r²SCAN run on Ag₉AlS₆ (silver aluminum sulfide) in P1, triclinic finished: minimum Grüneisen parameter of zone-center modes above 50 cm⁻¹ = 0.72, Grüneisen constant of the highest-wavenumber vibration at the Brillouin zone centre = 0.94, pressure coefficient dν/dP of the highest optical mode at Γ = 6.76 cm⁻¹ per GPa, maximum zone-center phonon frequency without the nonanalytic correction = 453 cm⁻¹, Raman pressure coefficient ∂ω/∂p (highest-frequency Raman line) = 6.76 cm⁻¹ per GPa, bulk modulus from hydrostatic compression = 63 GPa
r²SCAN run on HfNi₂Si₃ (hafnium nickel silicide) in I4/mmm, tetragonal finished: minimum Grüneisen parameter of zone-center modes above 50 cm⁻¹ = 0.40, Grüneisen constant of the highest-wavenumber vibration at the Brillouin zone centre = 2.21, pressure coefficient dν/dP of the highest optical mode at Γ = 8.12 cm⁻¹ per GPa, maximum zone-center phonon frequency without the nonanalytic correction = 510 cm⁻¹, Raman pressure coefficient ∂ω/∂p (highest-frequency Raman line) = 8.12 cm⁻¹ per GPa, bulk modulus from hydrostatic compression = 139 GPa